Simulation summary

When In2Ti2O7 in C2/m is calculated with r2SCAN, the maximum phonon wavenumber is 977 1/cm, the highest longitudinal-optic mode frequency at the Brillouin zone centre is 977 1/cm, the average phonon frequency is 365 1/cm, the Debye temperature from the first moment of the phonon density of states is 701 K, the max. phononic bandgap width is 38 1/cm and the vibrational energy at 0 K is 67.9 meV per atom.

When PbTcO3 in Fd-3m is calculated with r2SCAN (remark: may be too low, without LO-TO splitting), the maximum phonon wavenumber is 673 1/cm.

We ran r2SCAN on AgPdMoO5 in C2/c (remark: has imaginary modes; may be too low, without LO-TO splitting) and found that its maximum phonon wavenumber is 910 1/cm.

We ran r2SCAN on La2Ta3O8S2 in Pnnm and found that its maximum phonon wavenumber is 932 1/cm, its average phonon frequency is 319 1/cm, its Debye temperature from the first moment of the phonon density of states is 612 K, its max. phononic bandgap width is 38 1/cm, its vibrational energy at 0 K is 59.3 meV per atom and its isochoric specific heat capacity (298 K) is 0.296 J g⁻¹ K⁻¹.

When Sr2YZrO6 in P2_1/c is calculated with r2SCAN (remark: may be too low, without LO-TO splitting), the maximum phonon wavenumber is 700 1/cm.

When Sc5Sb4Te in I4/m is calculated with r2SCAN+rVV10, the maximum phonon wavenumber is 239 1/cm, the average phonon frequency is 151 1/cm, the Debye temperature from the first moment of the phonon density of states is 291 K, the max. phononic bandgap width is 21 1/cm, the vibrational energy at 0 K is 28.2 meV per atom and the isochoric specific heat capacity (298 K) is 0.283 J g⁻¹ K⁻¹.

We ran r2SCAN on Nb7B6C3 in Cmmm and found that its maximum phonon wavenumber is 783 1/cm, its average phonon frequency is 429 1/cm, its Debye temperature from the first moment of the phonon density of states is 822 K, its max. phononic bandgap width is 108 1/cm, its vibrational energy at 0 K is 79.7 meV per atom and its isochoric specific heat capacity (298 K) is 0.369 J g⁻¹ K⁻¹.

We ran r2SCAN on K2ScSi4O10F in I4/m and found that its maximum phonon wavenumber is 1174 1/cm, its highest longitudinal-optic mode frequency at the Brillouin zone centre is 1168 1/cm, its average phonon frequency is 460 1/cm, its Debye temperature from the first moment of the phonon density of states is 883 K, its max. phononic bandgap width is 188 1/cm and its vibrational energy at 0 K is 85.6 meV per atom.

When Sc2GeO5 in C2/c is calculated with r2SCAN, the maximum phonon wavenumber is 870 1/cm, the highest longitudinal-optic mode frequency at the Brillouin zone centre is 870 1/cm, the average phonon frequency is 397 1/cm, the Debye temperature from the first moment of the phonon density of states is 762 K, the max. phononic bandgap width is 0 1/cm and the vibrational energy at 0 K is 73.9 meV per atom.

We ran r2SCAN on RbNdW2O8 in C2/c and found that its maximum phonon wavenumber is 947 1/cm, its highest longitudinal-optic mode frequency at the Brillouin zone centre is 942 1/cm, its average phonon frequency is 360 1/cm, its Debye temperature from the first moment of the phonon density of states is 690 K, its max. phononic bandgap width is 72 1/cm and its vibrational energy at 0 K is 66.9 meV per atom.

When BaTe2F10 in C2/c is calculated with r2SCAN+rVV10, the maximum phonon wavenumber is 628 1/cm, the highest longitudinal-optic mode frequency at the Brillouin zone centre is 628 1/cm, the average phonon frequency is 257 1/cm, the Debye temperature from the first moment of the phonon density of states is 493 K, the max. phononic bandgap width is 36 1/cm and the vibrational energy at 0 K is 47.8 meV per atom.

We ran r2SCAN+U on AgNiAuO4 in Imma (remark: may be too low, without LO-TO splitting) and found that its maximum phonon wavenumber is 581 1/cm.

We ran r2SCAN+rVV10 on ordered Cd0.25Zn0.75Se in Amm2 and found that its maximum phonon wavenumber is 244 1/cm, its highest longitudinal-optic mode frequency at the Brillouin zone centre is 244 1/cm, its average phonon frequency is 147 1/cm, its Debye temperature from the first moment of the phonon density of states is 281 K, its max. phononic bandgap width is 0 1/cm and its vibrational energy at 0 K is 27.3 meV per atom.

When MgC2S2O6F6 (magnesium triflate) in R-3 is calculated with r2SCAN+rVV10, the maximum phonon wavenumber is 1330 1/cm, the highest longitudinal-optic mode frequency at the Brillouin zone centre is 1330 1/cm, the average phonon frequency is 532 1/cm, the Debye temperature from the first moment of the phonon density of states is 1020 K, the max. phononic bandgap width is 261 1/cm and the vibrational energy at 0 K is 98.8 meV per atom.

When L21 Ru2VGa is calculated with r2SCAN, the maximum phonon wavenumber is 333 1/cm, the average phonon frequency is 203 1/cm, the Debye temperature from the first moment of the phonon density of states is 389 K, the max. phononic bandgap width is 0 1/cm, the vibrational energy at 0 K is 37.7 meV per atom and the isochoric specific heat capacity (298 K) is 0.284 J g⁻¹ K⁻¹.

When LaZn3N3 in P63/mmc is calculated with r2SCAN, the maximum phonon wavenumber is 663 1/cm, the average phonon frequency is 271 1/cm, the Debye temperature from the first moment of the phonon density of states is 520 K, the max. phononic bandgap width is 52 1/cm, the vibrational energy at 0 K is 50.4 meV per atom and the isochoric specific heat capacity (298 K) is 0.391 J g⁻¹ K⁻¹.

We ran r2SCAN on Sc2Hf3N4 in P-3m1 and found that its maximum phonon wavenumber is 604 1/cm, its average phonon frequency is 328 1/cm, its Debye temperature from the first moment of the phonon density of states is 630 K, its max. phononic bandgap width is 53 1/cm, its vibrational energy at 0 K is 61.1 meV per atom and its isochoric specific heat capacity (298 K) is 0.261 J g⁻¹ K⁻¹.

When Li2ZnSiO4 (lithium zinc silicate) in P2_1/c is calculated with r2SCAN, the maximum phonon wavenumber is 1029 1/cm, the highest longitudinal-optic mode frequency at the Brillouin zone centre is 1029 1/cm, the average phonon frequency is 449 1/cm, the Debye temperature from the first moment of the phonon density of states is 862 K, the max. phononic bandgap width is 201 1/cm and the vibrational energy at 0 K is 83.6 meV per atom.

We ran r2SCAN on scheelite-type zirconium germanate and found that its maximum phonon wavenumber is 833 1/cm, its highest longitudinal-optic mode frequency at the Brillouin zone centre is 833 1/cm, its average phonon frequency is 415 1/cm, its Debye temperature from the first moment of the phonon density of states is 796 K, its max. phononic bandgap width is 11 1/cm and its vibrational energy at 0 K is 77.2 meV per atom.

We ran r2SCAN on La2Zr2O7 (lanthanum zirconate) in C2/m and found that its maximum phonon wavenumber is 832 1/cm, its highest longitudinal-optic mode frequency at the Brillouin zone centre is 832 1/cm, its average phonon frequency is 309 1/cm, its Debye temperature from the first moment of the phonon density of states is 593 K, its max. phononic bandgap width is 39 1/cm and its vibrational energy at 0 K is 57.5 meV per atom.

We ran r2SCAN on MnFeGe in P-3m1 and found that its maximum phonon wavenumber is 296 1/cm.

When Y3O4Br in Cmcm is calculated with r2SCAN, the maximum phonon wavenumber is 644 1/cm, the highest longitudinal-optic mode frequency at the Brillouin zone centre is 628 1/cm, the average phonon frequency is 291 1/cm, the Debye temperature from the first moment of the phonon density of states is 558 K, the max. phononic bandgap width is 0 1/cm and the vibrational energy at 0 K is 54.1 meV per atom.

When ScAs3O9 in Cc is calculated with r2SCAN, the maximum phonon wavenumber is 1026 1/cm, the highest longitudinal-optic mode frequency at the Brillouin zone centre is 1026 1/cm, the average phonon frequency is 416 1/cm, the Debye temperature from the first moment of the phonon density of states is 798 K, the max. phononic bandgap width is 229 1/cm and the vibrational energy at 0 K is 77.4 meV per atom.

When AgMgCr4Se8 in F-43m is calculated with r2SCAN, the maximum phonon wavenumber is 292 1/cm, the average phonon frequency is 169 1/cm, the Debye temperature from the first moment of the phonon density of states is 325 K, the max. phononic bandgap width is 14 1/cm, the vibrational energy at 0 K is 31.5 meV per atom and the isochoric specific heat capacity (298 K) is 0.337 J g⁻¹ K⁻¹.